Computed values

| Crystal | Symmetry | Case | Functional | Frequency below which heat is carried (50%) [cm-1] | Frequency below which heat is carried (90%) [cm-1] |
|---|---|---|---|---|---|
| trigonal Mg2 S3 Sr1 | P-3m1, no. 164 | T = 600 K | r2SCAN | 88 | 228 |
| ZnMnCr4S8 | F-43m | at 600 K | r2SCAN | 63 | 152 |
| trigonal zinc oxide | P3m1, no. 156 | T = 300 K | r2SCAN | 69 | 165 |
| rhombohedral magnesium thiogallate | R-3m, no. 166 | T = 300 K | r2SCAN+rVV10 | 77 | 130 |
| orthorhombic Ca2 Hf1 O4 | Pbam, no. 55 | T = 600 K | r2SCAN | 79 | 269 |
| triclinic O7 P2 Te1 | P-1, no. 2 | T = 300 K | r2SCAN+rVV10 | 54 | 246 |
| Mg2Mn(PO4)2 | P21/c | at 300 K | r2SCAN+U | 70 | 173 |
| orthorhombic O8 V3 Zn1 | Iba2, no. 45 | T = 600 K | r2SCAN+U | 52 | 295 |
| tetragonal As1 Cr1 O6 V1 | P42nm, no. 102 | T = 600 K | r2SCAN+U | 102 | 288 |
| orthorhombic BaF2 | Pnma | at 300 K | r2SCAN | 46 | 138 |
| BaGa2O4 | Cmc21 | at 600 K | r2SCAN | 43 | 162 |
| YAlTeO6 | P-31c | at 300 K | r2SCAN | 81 | 201 |
| CuAl2CrTi2S8 | Cm | at 300 K | r2SCAN | 51 | 94 |
| rhombohedral S2 Sm1 Tl1 | R-3m, no. 166 | T = 300 K | r2SCAN+rVV10 | 63 | 130 |
| NiSi | Pmmn | at 600 K | r2SCAN | 103 | 197 |
| orthorhombic Ca1 Mg1 P1 Sb1 Sr1 | Cmc21, no. 36 | T = 600 K | r2SCAN+rVV10 | 44 | 122 |